Simulation summary

Within PBEsol, YMnCuSb2 (I-4m2) (remark: not the ground state) is found to have a cell volume V (Z = 2) of 207.0 Å³.

Within r2SCAN, Zn₄MnSe₄S (Imm2) is found to have a volume of the unit cell (20 atoms) of 450.0 Å³.